compound	space group	case	functional	remark	result
Al2CS	I-42d	temperature: 300, grain: 20, mass of: Al, mass: 69.7	Boltzmann equation in r²SCAN, with Al's mass set to 69.7	-	relative coherence contribution to the lattice thermal conductivity at 300 K (BTE, r2SCAN, one element's mass changed) 0.55 %; four-phonon contribution to the total scattering rate of heat-carrying phonons at 300 K with one element's mass modified (BTE, r2SCAN) 3.4 %; phonon mean free path at 50% cumulative lattice thermal conductivity at 300 K (BTE, r2SCAN, one element's mass changed) 175.5 nm; κL along a at 300 K (BTE, r2SCAN, one element's mass modified) 31.67 W/mK; b-axis lattice thermal conductivity at 300 K (BTE, r2SCAN) with the atomic mass of one element changed 31.67 W/mK; κph ∥ c (300 K, phonon BTE, DFT-r2SCAN, modified mass for one element) 39.53 W/mK
BaEr2Se4	Pnma	-	r²SCAN+rVV10	-	vibrational Helmholtz free energy at 50 K 22 meV per atom; vibrational Helmholtz free energy at 100 K 16 meV per atom; vibrational Helmholtz free energy at 200 K -10 meV per atom; vibrational Helmholtz free energy at 298 K -47 meV per atom; vibrational Helmholtz free energy at 600 K -204 meV per atom; vibrational Helmholtz free energy at 1000 K -473 meV per atom
tetragonal CaPdTe	I41md, no. 109	-	rSCAN	doubtful: it includes the strain energy of another functional's geometry	E_form -1.12 eV/atom
film of orthorhombic GeSe(100) on orthorhombic BeSiN2(010), lattice match 3	-	-	r²SCAN+rVV10	-	W_sep 0.728 J m⁻²; minimum atom–atom distance between film and substrate 1.96 Å; dipole potential step across the interface -0.0951 eV
orthorhombic Ag2SnTe3	Cmc21, no. 36	CB electrons	r²SCAN with spin–orbit coupling	The undoped crystal's own electrons and holes change the coefficient by 10 μV/K or more up to 10¹⁹ per cm³ at 600 K and up to 10²⁰ at 900 K, and the second set's often at heavier doping and lower temperature too. Those values hang on the gap, and on giving electrons and holes the same relaxation time. r2SCAN usually makes a gap too narrow. HSE06 gives these bands a gap of 0.38 eV	absolute Seebeck coefficient S(T = 900 K) at doping level N = 1e+18 cm⁻³ -50 uV/K; absolute Seebeck coefficient S(T = 900 K) at doping level N = 1e+19 cm⁻³ -91 uV/K; absolute Seebeck coefficient S(T = 900 K) at doping level N = 1e+20 cm⁻³ -193 uV/K; absolute Seebeck coefficient S(T = 900 K) at doping level N = 1e+21 cm⁻³ -92 uV/K
Ca2AlTaO6	I4/m	-	DFT-r2SCAN	has imaginary modes; without LO-TO splitting	highest optical phonon frequency at Γ 878 cm^-1
orthorhombic Rh2Si	Pnma, no. 62	-	DFT-r2SCAN	-	phonon cutoff energy 48 meV
tetragonal La2MnPt3Sb4	P-4m2, no. 115	-	DFT-r2SCAN	-	main component Vzz of the EFG tensor at La 2.75 ×10²¹ V/m²; electric field gradient asymmetry η at the lanthanum nucleus 0.11; absolute value of the nuclear quadrupole coupling constant of lanthanum 13.7 MHz; highest NQR transition frequency for La 2.93 MHz; main component Vzz of the EFG tensor at Mn -2.08 ×10²¹ V/m²; electric field gradient asymmetry η at the manganese nucleus 0.00